{"compound": "Hf4SnS10", "space_group": "C2/m", "system": "sheet, 1 layer", "method": "r2SCAN+D3(BJ)", "cleavage energy [J m⁻²]": 0.3}
{"compound": "GeBiSbTe₄", "space_group": "C2/m", "system": "two-dimensional crystal, 2 layers", "method": "rev-vdW-DF2", "remark": "doubtful: two programs disagree under rev-vdW-DF2", "cleavage energy [J m⁻²]": 0.3}
{"compound": "ordered Hf₀.₈Zr₀.₂S₂", "space_group": "C2/m", "system": "two-dimensional crystal, 2 layers", "method": "r2SCAN+D3(BJ)", "cleavage energy [J m⁻²]": 0.4}
{"compound": "USb₂O₆", "space_group": "C2/m", "system": "two-dimensional crystal, 1 layer", "method": "PET-OMat-S+D3(BJ) (machine-learned potential)", "cleavage energy [J m⁻²]": 0.7}
{"compound": "GaSF", "space_group": "P3m1", "system": "sheet, 2 layers", "method": "SevenNet-l3i5+D3(BJ) (machine-learned potential)", "cleavage energy [J m⁻²]": 0.5}
{"compound": "SiAsS", "space_group": "P-1", "system": "sheet, 1 layer", "method": "MACE-MPA-0+D3(BJ) (machine-learned potential)", "cleavage energy [J m⁻²]": 0.3}
{"compound": "TlGeF₂Br", "space_group": "P2₁/m", "system": "two-dimensional crystal, 2 layers", "method": "DFT (LDA)", "remark": "doubtful: differences from other cells or methods may come from unequal k-meshes, smearings or other settings", "cleavage energy [J m⁻²]": 0.3}
{"compound": "Mn3PtS8", "space_group": "R-3m", "system": "sheet, 1 layer", "method": "r2SCAN+rVV10", "cleavage energy [J m⁻²]": 0.3}
{"compound": "ScTeI", "space_group": "P3m1", "system": "two-dimensional crystal, 4 layers", "method": "rVV10", "cleavage energy [J m⁻²]": 0.4}
{"compound": "HfZrSnS6", "space_group": "R3", "system": "sheet, 3 layers", "method": "HSE06+D3", "cleavage energy [J m⁻²]": 0.2}
{"compound": "Li₂PdBr₆", "space_group": "P3̄1m", "system": "two-dimensional crystal, 4 layers", "method": "vdW-DF2", "cleavage energy [J m⁻²]": 0.2}
{"compound": "SnPtO4", "space_group": "C2/m", "system": "sheet, 1 layer", "method": "SevenNet-l3i5+D3(BJ) (machine-learned potential)", "cleavage energy [J m⁻²]": 0.4}